DFT results

crystal  theory  remark  result
amorphous Ga41Sn38Zn21 oxide  r²SCAN+rVV10  a learned potential made the glass  specific heat capacity in the harmonic approximation at 500 K 0.510 J/g·K; specific heat capacity in the harmonic approximation at 600 K 0.527 J/g·K
As24Se68Te8 glass  r²SCAN+rVV10  a learned potential made the glass  specific heat capacity in the harmonic approximation at 100 K 0.221 J/g·K; specific heat capacity in the harmonic approximation at 150 K 0.259 J/g·K; specific heat capacity in the harmonic approximation at 200 K 0.276 J/g·K; specific heat capacity in the harmonic approximation at 250 K 0.286 J/g·K; specific heat capacity in the harmonic approximation at 300 K 0.291 J/g·K; specific heat capacity in the harmonic approximation at 400 K 0.297 J/g·K
Hf0.5W0.27La0.23O2.155 glass  r²SCAN+rVV10  a learned potential made the glass  specific heat capacity in the harmonic approximation at 100 K 0.134 J/g·K; specific heat capacity in the harmonic approximation at 150 K 0.191 J/g·K; specific heat capacity in the harmonic approximation at 200 K 0.234 J/g·K; specific heat capacity in the harmonic approximation at 250 K 0.267 J/g·K; specific heat capacity in the harmonic approximation at 300 K 0.291 J/g·K; specific heat capacity in the harmonic approximation at 400 K 0.323 J/g·K
In19Se70Sn11 glass  r²SCAN+rVV10  a learned potential made the glass  specific heat capacity in the harmonic approximation at 100 K 0.206 J/g·K; specific heat capacity in the harmonic approximation at 150 K 0.239 J/g·K; specific heat capacity in the harmonic approximation at 200 K 0.254 J/g·K; specific heat capacity in the harmonic approximation at 250 K 0.262 J/g·K; specific heat capacity in the harmonic approximation at 300 K 0.266 J/g·K; specific heat capacity in the harmonic approximation at 400 K 0.271 J/g·K
non-crystalline Al12Ti56Zr32  DFT (r2SCAN)  a learned potential made the glass; some cells are partly ordered  specific heat capacity in the harmonic approximation at 100 K 0.254 J/g·K; specific heat capacity in the harmonic approximation at 150 K 0.327 J/g·K; specific heat capacity in the harmonic approximation at 200 K 0.363 J/g·K; specific heat capacity in the harmonic approximation at 250 K 0.382 J/g·K; specific heat capacity in the harmonic approximation at 300 K 0.393 J/g·K; specific heat capacity in the harmonic approximation at 400 K 0.405 J/g·K
Al0.57Si0.43O1.715 glass  r²SCAN+rVV10  a learned potential made the glass  specific heat capacity in the harmonic approximation at 100 K 0.248 J/g·K; specific heat capacity in the harmonic approximation at 150 K 0.411 J/g·K; specific heat capacity in the harmonic approximation at 200 K 0.551 J/g·K; specific heat capacity in the harmonic approximation at 250 K 0.668 J/g·K; specific heat capacity in the harmonic approximation at 300 K 0.764 J/g·K; specific heat capacity in the harmonic approximation at 400 K 0.903 J/g·K
Ge17Se74Te9 glass  r²SCAN+rVV10  a learned potential made the glass  specific heat capacity in the harmonic approximation at 100 K 0.214 J/g·K; specific heat capacity in the harmonic approximation at 150 K 0.252 J/g·K; specific heat capacity in the harmonic approximation at 200 K 0.272 J/g·K; specific heat capacity in the harmonic approximation at 250 K 0.282 J/g·K; specific heat capacity in the harmonic approximation at 300 K 0.288 J/g·K; specific heat capacity in the harmonic approximation at 400 K 0.294 J/g·K
La0.9Zr0.1O1.55 glass  r²SCAN+rVV10  a learned potential made the glass  specific heat capacity in the harmonic approximation at 500 K 0.377 J/g·K; specific heat capacity in the harmonic approximation at 600 K 0.383 J/g·K